Calculated properties

Task: estimate the DFT (r2SCAN) result for Pt5SnGe (P4/mmm, no. 123).
Answer: calculated band gap 0.00 eV

Q: What does DFT (r2SCAN) give for Sc3Cu2Sn3 (P3m1, no. 156) (no spin)?
A: The theoretical density is 5.96 g/cc, the atomization energy per atom is 4.26 eV per atom and the electronic density of states at the Fermi level N(E_F) is 0.26 per eV per atom.